Simulation summary

r2SCAN meta-GGA predicts that Eu3Dy2Si3 (space group P4/mmm) (remark: 4f moments left out; the magnetic order is undecided) has a maximum magnetic moment on an individual atom of 6.76 μ_B, a μ_0M_s of 0.00 T, a modulus of the electron spin polarization P(E_F) of 0.00 % and a FM stabilisation energy against the most favourable competing order of -22 meV per magnetic atom.

r²SCAN shifted to the HSE06 gap predicts that Ba2Cu3O4F2 (space group I4/mmm) has a long-wavelength index of refraction of 2.01, an optical permittivity ε_opt of 4.06, an index of refraction at 589 nm of 2.12, a long-wavelength refractive-index anisotropy of 0.400, a birefringence (λ = 589 nm) of 0.517 and an absorption threshold for vertical transitions at α = 1 μm⁻¹ of 3.51 eV.